Computed values

When As1 Rh4 Sb3 Zr4 [P-43m] is calculated with HSE06 hybrid DFT, the cell volume (12 atoms) is 239.7 Å³. When the Pt-Co-Ni compound PtCoNi<sub>6</sub> [R-3m] is calculated with SCAN, the cell volume (hexagonal axes) is 268.0 Å³ and the number of atoms in the cell is 24. We ran DFT (PBEsol) on the rubidium bismuth indium chloride RbBiIn<sub>2</sub>Cl<sub>6</sub> [R3] and found that its cell volume (hexagonal axes) is 1038 Å³ and its number of formula units Z is 3. We ran r2SCAN meta-GGA on NaNiF3 [Cmcm] and found that its cell volume is 218.4 Å³, its number of formula units Z is 4 and its volume per atom is 10.92 Å³. When SrSi (strontium monosilicide) [Cmcm] is calculated with optB88-vdW, the cell volume is 219.0 Å³ and the number of formula units Z is 4. We ran PBE+U on the manganese tungsten oxide Mn<sub>3</sub>WO<sub>6</sub> [P-1] and found that its cell volume is 250.4 Å³ and its number of atoms in the cell is 20. We ran SOGGA on the Ru-Cu-Pt-Al compound RuCuPtAl [F-43m] and found that its cell volume is 217.0 Å³, its number of atoms in the cell is 16 and its volume per atom is 13.56 Å³. When L12 TaIr<sub>3</sub> is calculated with DFT-LDA, the cell volume is 57.36 Å³ and the number of atoms in the cell is 4.